DFT results

At the r²SCAN level, AuIrSe2 in R-3m shows an E_hull of 36 meV/atom, an atomization energy per atom of 4.18 eV atom⁻¹, a mass per unit volume of 10.21 g/cm3 and a formation enthalpy with spin-orbit coupling of -0.262 eV atom⁻¹.

At the r²SCAN level, Ba2IrPdIn4 in Amm2 (remark: metallic, and in good metals electrons carry most of the heat) shows a Pugh ratio (K/G) of 1.94, a v_l of 3.16 km s⁻¹, a speed of sound (transverse waves) of 1.75 km s⁻¹, a Debye-averaged speed of sound of 1.95 km s⁻¹, a Debye temperature (Θ_D) of 194 K and a minimum lattice contribution to the thermal conductivity of 0.41 W m⁻¹ K⁻¹.

At the SevenNet-0 (machine-learned potential) level, hcp Au in P63/mmc (+1% uniaxial strain along [11-20], other dimensions held) shows a lowest Γ-point phonon frequency excluding acoustic modes (imaginary reported as negative) of 33.36 cm⁻¹.

According to r2SCAN+U, Ca₃Ni₃PdO₈ in R3̄m, no. 166 (temp. 600 K) has a κ_ph of 4.6 W m⁻¹ K⁻¹, a κ_L (isotopically pure) of 4.6 W m⁻¹ K⁻¹, a lattice thermal conductivity at a crystallite size of 100 nm of 3.5 W m⁻¹ K⁻¹, a lattice thermal diffusivity of 1.4 mm²/s, a constant-volume volumetric heat capacity ρc_v of 3.34 MJ/(m³ K) and a heat-capacity-weighted mean anharmonic linewidth relative to frequency (%) of 3.9.

According to HSE06, TiMo₇S₁₆ in Cm, no. 8 has a bandgap calculated with spin–orbit coupling (SOC) of 0.00 eV.

At the PBEsol level, a Pd₄P(001) slab in I4₁/a, no. 88 (d_slab = 8.3 Å) shows a density of states N(E) averaged over approximately E_F ± 0.2 eV of 0.482 states/eV per atom.

At the r2SCAN+rVV10 level, MoRuGe in F4̄3m, no. 216 shows a magnetic moment of 0.00 Bohr magnetons per atom.

According to r²SCAN, YRu₆As₄ in P6̄m2, no. 187 has an electronic density of states at the Fermi level N(E_F) of 0.43 per eV per atom.